Q: What does r2SCAN+rVV10 give for RbTaO2F2 (P4/mmm, #123)?
A: The magnetization M is 0.0 Bohr magnetons per atom.

Task: estimate the r2SCAN+rVV10 result for WOCl4 (I4, #79).
Answer: magnetization M 0.0 Bohr magnetons per atom

Task: estimate the r2SCAN+U result for Rb3CoF6 (C2/m, #12) (remark: the magnetic order is undecided).
Answer: magnetization M 0.4 Bohr magnetons per atom

Task: estimate the r²SCAN result for MnRuAl (P3m1, #156).
Answer: magnetization M 0.1 Bohr magnetons per atom

Task: estimate the r2SCAN+rVV10 result for GdO(OH) (P21).
Answer: magnetization M 0.0 Bohr magnetons per atom

Task: estimate the r²SCAN result for Ag2WS4 (I-42m, #121).
Answer: magnetization M 0.0 Bohr magnetons per atom

Task: estimate the r2SCAN+rVV10 result for K3Pd3H7 (Pmmm, #47).
Answer: magnetization M 0.0 Bohr magnetons per atom

Q: What does GGA-PBE give for Cs4PdAu2 (I-42d, #122)?
A: The magnetization M is 0.0 Bohr magnetons per atom.

Task: estimate the r2SCAN+D3 result for GaCl (Fm-3m).
Answer: magnetization M 0.0 Bohr magnetons per atom

Task: estimate the r2SCAN+rVV10 result for LiMnGeF7 (Pnn2, #34).
Answer: magnetization M 0.0 Bohr magnetons per atom

Q: What does r2SCAN+rVV10 give for defect chalcopyrite CdAl2Te4 (I-4)?
A: The magnetization M is 0.0 Bohr magnetons per atom.

Q: What does r²SCAN give for AlB2-type TiB2 (P6/mmm, #191)?
A: The magnetization M is 0.0 Bohr magnetons per atom.

Q: What does rev-vdW-DF2 give for KCu2S2 (P-3m1, #164)?
A: The magnetization M is 0.0 Bohr magnetons per atom.

Q: What does r²SCAN give for LiNbO3 (Fmm2)?
A: The magnetization M is 0.0 Bohr magnetons per atom.

Task: estimate the r²SCAN result for Ba2SbAs (P212121).
Answer: magnetization M 0.0 Bohr magnetons per atom

Q: What does GGA-PBEsol give for Na2LiF3 (C2/m, #12)?
A: The magnetization M is 0.0 Bohr magnetons per atom.

Task: estimate the r2SCAN+rVV10 result for K2BaCu3Sb3 (R-3c).
Answer: magnetization M 0.0 Bohr magnetons per atom

Task: estimate the GGA-PBE result for Mg4Bi3 (P63/mmc).
Answer: magnetization M 0.0 Bohr magnetons per atom

Task: estimate the r2SCAN+rVV10 result for TiO(SO4) (P212121).
Answer: magnetization M 0.0 Bohr magnetons per atom

Task: estimate the r²SCAN result for Ag2PdCl4 (Cmce, #64).
Answer: magnetization M 0.0 Bohr magnetons per atom

Q: What does r²SCAN give for CaNi4Sn2 (I4/mcm, #140)?
A: The magnetization M is 0.0 Bohr magnetons per atom.

Task: estimate the r²SCAN result for Hf2HgSe (P-6m2, #187).
Answer: magnetization M 0.0 Bohr magnetons per atom

Task: estimate the r²SCAN result for Li3Sn (R-3m, #166).
Answer: magnetization M 0.0 Bohr magnetons per atom

Task: estimate the r²SCAN result for Rb3NaGe4 (Cmcm, #63).
Answer: magnetization M 0.0 Bohr magnetons per atom

Task: estimate the r²SCAN result for K2TiH6 (R32, #155).
Answer: magnetization M 0.0 Bohr magnetons per atom

Task: estimate the r²SCAN result for LiSbTeO6 (R3, #146).
Answer: magnetization M 0.0 Bohr magnetons per atom

Q: What does GGA-PBEsol give for SrNi3S4 (I-42m, #121)?
A: The magnetization M is 0.0 Bohr magnetons per atom.

Q: What does r²SCAN give for LaRu2IrSi2 (Cmmm, #65)?
A: The magnetization M is 0.0 Bohr magnetons per atom.

Task: estimate the r²SCAN result for CaPuF6 (Amm2) (remark: the magnetic order is undecided).
Answer: magnetization M 0.5 Bohr magnetons per atom

Task: estimate the r²SCAN result for semi-Heusler MnCuSb.
Answer: magnetization M 0.0 Bohr magnetons per atom

Task: estimate the rev-vdW-DF2 result for Rb2O (P-3m1, #164).
Answer: magnetization M 0.0 Bohr magnetons per atom

Q: What does r²SCAN give for Mn3As4 (C2/m, #12)?
A: The magnetization M is 1.3 Bohr magnetons per atom.